First-principles data

Bi$_2$AuPd$_8$(100) (C2/m, monoclinic) by DFT (r2SCAN) (remark: on (100), C next to Pd, O to Bi and Pd) => barrier to splitting adsorbed CO2 in r2SCAN 1.62 eV, barrier to splitting gaseous CO2 in r2SCAN 1.464 eV, energy of CO2's fragments side by side in r2SCAN 1.02 eV, transition-state energy for splitting CO2 in r2SCAN 1.46 eV